* Eu2SiN3 in Cmce, orthorhombic: DFT (r2SCAN) DOS at the Fermi level 0.93 per eV per atom
* SrCoGa in P4/nmm, tetragonal: r2SCAN+rVV10 DOS at the Fermi level 0.72 per eV per atom
* BaSr2PtO6 in P21/c: DFT (r2SCAN) DOS at the Fermi level 0.46 per eV per atom
* ZrPd2Au2 in C2/m: DFT (r2SCAN) DOS at the Fermi level 0.43 per eV per atom
* La2ScPt3Ga4 in P-4m2, tetragonal: DFT (r2SCAN) DOS at the Fermi level 0.60 per eV per atom
* Y2Cu3Zn2 in C2/m: DFT (r2SCAN) DOS at the Fermi level 0.74 per eV per atom
* Pd4In3Ga in P4/mmm: DFT (r2SCAN) DOS at the Fermi level 0.34 per eV per atom
* Ba4MgIr3O12 in R-3m: DFT (r2SCAN) DOS at the Fermi level 0.51 per eV per atom
* Ni2ZnIn2 in Immm: DFT (r2SCAN) DOS at the Fermi level 0.45 per eV per atom
* Sc2Ni6B in R-3m: DFT (r2SCAN) DOS at the Fermi level 0.50 per eV per atom
* V5Mn4Co in P4/mmm, tetragonal: DFT (r2SCAN) DOS at the Fermi level 0.51 per eV per atom
* SbAs2P in P4mm, tetragonal: DFT (r2SCAN) DOS at the Fermi level 0.097 per eV per atom
* K2PaTe3O12 in R-3m, rhombohedral: DFT (r2SCAN) DOS at the Fermi level 0.082 per eV per atom
* La3Ni2 in R-3c, rhombohedral: DFT (r2SCAN) DOS at the Fermi level 0.69 per eV per atom
* MnPd4 in I4/m, tetragonal: DFT (r2SCAN) DOS at the Fermi level 0.97 per eV per atom
* ScPt4 in Imma: DFT (r2SCAN) DOS at the Fermi level 0.61 per eV per atom
* La3Mg2Zn in P4/mmm, tetragonal: DFT (r2SCAN) DOS at the Fermi level 0.97 per eV per atom
* Ti3RuCu2 in P4/mmm, tetragonal: DFT (r2SCAN) DOS at the Fermi level 0.60 per eV per atom
* Ti2BiS in R3m, rhombohedral: DFT (r2SCAN) DOS at the Fermi level 0.76 per eV per atom
* Ni5GaAl2 in I4/mmm, tetragonal: DFT (r2SCAN) DOS at the Fermi level 0.60 per eV per atom
* LaNiBC in P4/nmm, tetragonal: DFT (r2SCAN) DOS at the Fermi level 0.24 per eV per atom
* Sc8Ti in I4/mmm, tetragonal: DFT (r2SCAN) DOS at the Fermi level 1.05 per eV per atom
* ThRuGa2 in P21/m, monoclinic: DFT (r2SCAN) DOS at the Fermi level 0.41 per eV per atom
* BiCrO4 in Fddd, orthorhombic: r2SCAN+U DOS at the Fermi level 0.10 per eV per atom